Computed values

r2SCAN+rVV10 gives the (110) surface of PbPo in Fm-3m (ending in PbPo over PbPo) a surface formation energy of 0.44 J/m².

r2SCAN+rVV10 gives rocksalt TeY in Fm-3m a density of states at the Fermi level with spin-orbit coupling of 0.56 per eV per atom.

r2SCAN meta-GGA predicts that AsRu2SbV2 in Pm has an energy above the hull (EAH) of 42 meV atom⁻¹, a cohesive energy of 4.93 eV per atom, a ρ_calc of 8.17 g/cc and a formation enthalpy with spin-orbit coupling of -0.371 eV per atom.

r2SCAN meta-GGA gives GdNaO4Ti in P4/nmm (remark: has imaginary modes) a most negative vibrational frequency of the lattice of -116 cm⁻¹, a maximum phonon frequency of 907 cm⁻¹ and an ωLO,max at Γ of 902 cm⁻¹.

r2SCAN meta-GGA predicts that AuFe2Pd8 in C2/m has an electric field gradient Vzz at Fe of -1.73 ×10²¹ V/m² and a Fe-site field-gradient asymmetry parameter of 0.35.

PET-OMAD-S (machine-learned potential) predicts that AgGaClBr3 in P1 has an E_f of -0.82 eV per atom.

r2SCAN meta-GGA gives CaGe4O9 in C2 (remark: signs depend on the cell's orientation) a d14 of -6.4 pC/N, a d16 of -22.6 pC/N, a d21 of -0.5 pC/N, a d22 of -7.7 pC/N, a d23 of 2.3 pC/N and a d25 of -2.2 pC/N.

r2SCAN meta-GGA predicts that AgMgSn in F-43m has a dNN(Ag–Sn) of 2.81 Å and a dNN(Mg–Ag) of 2.81 Å.

HSE06 hybrid DFT gives Mg2ScZrAu2In2 in P-4m2 (remark: doubtful: it includes the strain energy of another functional's geometry) an E_f of -0.47 eV per atom.

r2SCAN meta-GGA gives ZrMoSi in Pnma a volume per atom of 16.9 Å³/atom.

r2SCAN meta-GGA gives the (001) CaGa2In2Ir surface in Pmma (top layer Ca, then 2 In) a surface formation energy of 0.92 J/m².

r2SCAN meta-GGA gives CoSc3 in Cmcm a volume per atom of 20.6 Å³/atom.

r2SCAN meta-GGA gives In3Zr13 in Amm2 an E_f of -0.14 eV per atom.

MACE-MPA-0 (machine-learned potential) predicts that AsC2SeTi4 in P-6m2 has a bulk modulus K of 169 GPa.

r2SCAN meta-GGA gives a rhenium substitutional on tin in LiNbO3-type O3SnZn (substitution level 1/8) a total magnetization of the cell of 3 Bohr magnetons.

r2SCAN meta-GGA gives BaC2O6Tl2 in R-3m an ab-plane hole mass of 2.9 m0 and a mh* (∥ c) of 20 m0.

r2SCAN+rVV10 gives tellurium trioxide (01-12) with a GeAsSe(001) overlayer a W_sep of 0.98 J/m², a shortest film–substrate distance of 1.78 Å and an interface dipole of -3.18 eV.

r2SCAN+rVV10 gives AuSe6Ta2 in C2/m an unscreened plasma energy of the conduction electrons of 2.02 eV, a lowest of the three principal unscreened plasma energies of 0.66 eV, an energy of the lowest-lying plasmon of 20.23 eV, a solar absorptance of an opaque sample of 63 %, a luminous transmittance of a 10 nm thick film of 37 % and a width of the hyperbolic frequency range of 0.48 eV.

HSE06 hybrid DFT predicts that AsCo2LaSb in Fmm2 (remark: doubtful) has a volume per atom of 20.5 Å³/atom.

r2SCAN meta-GGA gives HfCuAs2 in P4/nmm an interband imaginary permittivity ε″ at 3 eV of 14 and an interband imaginary permittivity ε″ at 5 eV of 10.

r2SCAN meta-GGA predicts that Au2MgPt in I-4m2 has an ε1 at 633 nm of -7.4 and an imaginary relative permittivity (2nk) at 633 nm of 18.

r2SCAN + spin-orbit coupling predicts that AgInMg2Se4 in I-42m has an undoped conductivity σ divided by scattering time τ at 900 K of 0.00026 ×10¹⁸ per Ω m s.

r2SCAN meta-GGA gives orpiment (As2S3) in P21/c an E_f of -0.17 eV per atom. Experiment gives it a formation enthalpy of -85.8 kJ/mol (α, orpiment, 298.15 K).

PET-OMat-S+D3(BJ) (machine-learned potential) predicts that LiNbPbRu in F-43m (remark: without LO-TO splitting) has a top zone-centre optical mode of 394 cm⁻¹.

r2SCAN meta-GGA predicts that BaGePt4 in C2/m has an E_f of -0.59 eV per atom.

r2SCAN meta-GGA predicts that Al4Ca2Pt3Zn in P-4m2 has a Drude plasma energy ħΩ_p of 5.06 eV, a root mean square (RMS) electron velocity on the Fermi surface of 6.14 ×10⁵ m/s, an electrical resistivity times electron MFP of 12.4 ×10⁻¹⁶ Ω m², a minimum plasma frequency of 3.44 eV, a largest principal plasma frequency of 5.70 eV and an electrical resistivity times electron mean free path (ρ·λ) for transport along the best axis of 9.71 ×10⁻¹⁶ Ω m².

r2SCAN meta-GGA gives BHf2Ir4Ni2 in I4/mmm an ε1 at 633 nm of 17 and an imaginary relative permittivity (2nk) at 633 nm of 28.

r2SCAN meta-GGA gives Sr2Au6Si in Fm-3m an ε1 at 633 nm of -0.78 and an imaginary relative permittivity (2nk) at 633 nm of 15.

r2SCAN meta-GGA gives GaHfTa2 in Cmcm a L* value of 77, a CIELAB a* of 2, a yellowness (b*) of 7 and a chroma in the CIE L*a*b* colour space of 8.

r2SCAN+rVV10 with HSE06 band edges predicts that S vacancy in beta-GaS in P63/mmc has a ZPL position for hole capture by a center of charge -1 of 1.64 eV, a Franck–Condon shift for hole capture at charge -1 of 0.43 eV, a mean energy of the phonons coupled to hole capture by a centre of charge -1 of 24 meV, a lower bound on the HR factor for hole capture at charge -1 of 18.0, a classical barrier for nonradiative hole capture in charge state -1 of 0.87 eV and a luminescence band maximum for radiative capture of a hole by the defect with charge -1 of 1.22 eV.

vdW-DF-C09 gives the (311) surface of Pd in Fm-3m (3.5 Å film) (remark: doubtful: it includes the strain energy of another functional's geometry) a surface formation energy of 2.20 J/m². When Pd (fcc, Fm-3m) is measured, the mean surface energy is 2.1 J/m².

r2SCAN meta-GGA predicts that Al3CoCu2 in P4/mmm has an ε1 at 633 nm of -1.6 and an imaginary relative permittivity (2nk) at 633 nm of 27.